First-principles data

Formula, Space group, Case, Functional, Cubic forces at classical thermal displacements percent of harmonic, Four phonon percent of heat carrying phonons scattering, Tunnelling percent of conductivity
MnScIrO6, "P-31c, No. 163", absolute temperature 300 K, r2SCAN+U, 15, 3, 7
In2SnS, I-42d, at 600 K, r2SCAN+rVV10, 30, 33, 6
BaCaSn, Pnma, at 600 K, r2SCAN, 27, 17, 13
SrMg2CrN4, "Pmn21, No. 31", absolute temperature 300 K, r2SCAN, 15, 4, 4
CrWO4, "Cmmm, No. 65", absolute temperature 300 K, r2SCAN+U, 13, 3, 1
V3B4, Immm, at 600 K, r2SCAN, 16, 2, 1
BaCoNb2O8, P-1, at 300 K, r2SCAN+U, 15, 16, 15
InGaS3, "Cmc21, No. 36", absolute temperature 300 K, r2SCAN+rVV10, 18, 5, 2